Calculations on amorphous Hf0.8Zr0.11Mg0.09O1.057N0.569 with r2SCAN+rVV10 (remark: a learned potential made the glass; this method failed its lab check; its conductivities tend to be low) yield a harmonic (Allen-Feldman) thermal conductivity at 100 K of 0.412 W/(m K), a harmonic (Allen-Feldman) thermal conductivity at 150 K of 0.562 W/(m K), a harmonic (Allen-Feldman) thermal conductivity at 200 K of 0.677 W/(m K), a harmonic (Allen-Feldman) thermal conductivity at 250 K of 0.761 W/(m K), a harmonic (Allen-Feldman) thermal conductivity at 400 K of 0.899 W/(m K) and a harmonic (Allen-Feldman) thermal conductivity at 500 K of 0.941 W/(m K).
With r2SCAN+rVV10, we obtain for amorphous Hf0.64Sc0.28Zr0.08O1.307N0.369 (remark: a learned potential made the glass; this method failed its lab check; its conductivities tend to be low) a harmonic (Allen-Feldman) thermal conductivity at 600 K of 0.992 W/(m K).
Calculations on amorphous As27Se73 with r2SCAN+rVV10 (remark: a learned potential made the glass; this method failed its lab check; its conductivities tend to be low) yield a harmonic (Allen-Feldman) thermal conductivity at 100 K of 0.130 W/(m K), a harmonic (Allen-Feldman) thermal conductivity at 150 K of 0.137 W/(m K), a harmonic (Allen-Feldman) thermal conductivity at 200 K of 0.140 W/(m K), a harmonic (Allen-Feldman) thermal conductivity at 250 K of 0.142 W/(m K), a harmonic (Allen-Feldman) thermal conductivity at 400 K of 0.144 W/(m K) and a harmonic (Allen-Feldman) thermal conductivity at 500 K of 0.144 W/(m K).
Calculations on amorphous As36Ga6Te58 with r2SCAN+rVV10 (remark: a learned potential made the glass; this method failed its lab check; its conductivities tend to be low) yield a harmonic (Allen-Feldman) thermal conductivity at 600 K of 0.140 W/(m K).
Calculations on amorphous Ge50Se29Te21 with r2SCAN+rVV10 (remark: a learned potential made the glass; this method failed its lab check; its conductivities tend to be low) yield a harmonic (Allen-Feldman) thermal conductivity at 100 K of 0.168 W/(m K), a harmonic (Allen-Feldman) thermal conductivity at 150 K of 0.178 W/(m K), a harmonic (Allen-Feldman) thermal conductivity at 200 K of 0.182 W/(m K), a harmonic (Allen-Feldman) thermal conductivity at 250 K of 0.184 W/(m K), a harmonic (Allen-Feldman) thermal conductivity at 400 K of 0.187 W/(m K) and a harmonic (Allen-Feldman) thermal conductivity at 500 K of 0.187 W/(m K).
With r2SCAN+rVV10, we obtain for amorphous 92Ta2O5–8Nb2O5 (mol%) (remark: a learned potential made the glass; this method failed its lab check; its conductivities tend to be low) a harmonic (Allen-Feldman) thermal conductivity at 600 K of 0.765 W/(m K).
Calculations on amorphous Zn74In26 oxide with r2SCAN+rVV10 (remark: a learned potential made the glass; this method failed its lab check; its conductivities tend to be low) yield a harmonic (Allen-Feldman) thermal conductivity at 100 K of 0.474 W/(m K), a harmonic (Allen-Feldman) thermal conductivity at 150 K of 0.603 W/(m K), a harmonic (Allen-Feldman) thermal conductivity at 200 K of 0.688 W/(m K), a harmonic (Allen-Feldman) thermal conductivity at 250 K of 0.745 W/(m K), a harmonic (Allen-Feldman) thermal conductivity at 400 K of 0.830 W/(m K) and a harmonic (Allen-Feldman) thermal conductivity at 500 K of 0.854 W/(m K).
With r2SCAN+rVV10, we obtain for amorphous As30Te59Se11 (remark: a learned potential made the glass; this method failed its lab check; its conductivities tend to be low) a harmonic (Allen-Feldman) thermal conductivity at 600 K of 0.131 W/(m K).
Calculations on amorphous Ta60Si40 oxide with r2SCAN+rVV10 (remark: a learned potential made the glass; this method failed its lab check; its conductivities tend to be low) yield a harmonic (Allen-Feldman) thermal conductivity at 600 K of 0.756 W/(m K).
Calculations on amorphous Ge41As20Sn8Te31 with r2SCAN+rVV10 (remark: a learned potential made the glass; this method failed its lab check; its conductivities tend to be low) yield a harmonic (Allen-Feldman) thermal conductivity at 600 K of 0.184 W/(m K).
Calculations on amorphous Hf43Ta30Lu27 oxide with r2SCAN+rVV10 (remark: a learned potential made the glass; this method failed its lab check; its conductivities tend to be low) yield a harmonic (Allen-Feldman) thermal conductivity at 100 K of 0.383 W/(m K), a harmonic (Allen-Feldman) thermal conductivity at 150 K of 0.520 W/(m K), a harmonic (Allen-Feldman) thermal conductivity at 200 K of 0.624 W/(m K), a harmonic (Allen-Feldman) thermal conductivity at 250 K of 0.701 W/(m K), a harmonic (Allen-Feldman) thermal conductivity at 400 K of 0.827 W/(m K) and a harmonic (Allen-Feldman) thermal conductivity at 500 K of 0.867 W/(m K).
With r2SCAN+rVV10, we obtain for amorphous Ge30Sb16Te48Se6 (remark: a learned potential made the glass; this method failed its lab check; its conductivities tend to be low) a harmonic (Allen-Feldman) thermal conductivity at 600 K of 0.157 W/(m K).